{"formula": "tetragonal NbSi4W", "sg": "P4/mmm", "xc": "PBEsol", "bulk modulus B [GPa]": 207}
{"formula": "rhombohedral Au4Mg5Sc", "sg": "R-3m", "xc": "r2SCAN", "bulk modulus B [GPa]": 81}